Calculated properties

Calculations on HfZrC (Imma) with r2SCAN yield a magnetic moment per formula unit of 0.00 μB. Calculations on Li2WO4 (Pnma) with r2SCAN yield a magnetic moment per formula unit of 0.00 μB. With HSE06, we obtain for monoclinic Ta7YO19 (Pm) a magnetic moment per formula unit of 0.00 μB. Calculations on orthorhombic YP12I3 (Cmc21) with r2SCAN+rVV10 yield a magnetic moment per formula unit of 0.00 μB. With LDA, we obtain for triclinic PdMgI4 (P-1) a magnetic moment per formula unit of 0.00 μB. Calculations on orthorhombic NiPdFe (Imm2) with LDA yield a magnetic moment per formula unit of 3.69 μB. Calculations on rhombohedral PbSbO3Cl (R-3) with HSE06+D3 yield a magnetic moment per formula unit of 0.00 μB. With r2SCAN+rVV10, we obtain for hexagonal KC2N3 (P-62m) a magnetic moment per formula unit of 0.00 μB.